Calculated properties

formula	space group	functional	calculated bandgap energy [eV]
LaMoN3	Pmc2_1, orthorhombic	r2SCAN	0.98